Computed values

LDA predicts that Pb3SnS2Se2 [R-3m] has a volume of the conventional unit cell (hexagonal axes) of 608.0 Å³, a number of atoms in the cell of 24 and a volume per atom of 25.34 Å³.
PBEsol predicts that PtNi4 intermetallic [#12] has a unit-cell volume of 114.5 Å³ and a number of formula units Z of 2.
r2SCAN+D3(BJ) gives MgCaP2Te5Se [#1] a volume of the conventional unit cell of 305.0 Å³ and a number of atoms in the cell of 10.
PBEsol gives lead yttrium telluride (Pb3YTe4) [#65] a volume of the unit cell (Z = 2) of 522.8 Å³.
r2SCAN+U+rVV10 predicts that yttrium bismuth cobalt oxide (YBiCoO6) [#149] has a volume of the conventional unit cell of 111.8 Å³ and a number of formula units Z of 1.
r2SCAN predicts that Zr3FeC [Cmcm] has a volume of the conventional unit cell of 344.6 Å³, a number of formula units Z of 4 and a volume per atom of 17.23 Å³.
r2SCAN+U gives iron aluminum titanium oxide (FeAlTiO5) [#36] a cell volume (Z = 4) of 345.6 Å³.
rVV10 gives BiSI [#11] a unit cell volume (Z = 2) of 210.0 Å³.
r2SCAN gives CaScNi10 intermetallic [#47] a volume of the unit cell (Z = 1) of 155.3 Å³ and a volume per atom of 12.94 Å³.
optB88-vdW gives GeSiCSn [#25] a cell volume V (4 atoms) of 76.85 Å³.
r2SCAN+rVV10 gives copper cobalt indium selenide (CuCoIn2Se5) [#14] a unit cell volume (36 atoms) of 829.8 Å³.
rev-vdW-DF2 gives holmium nitride (HoN) [#225] a cell volume V of 114.0 Å³ and a number of formula units Z of 4.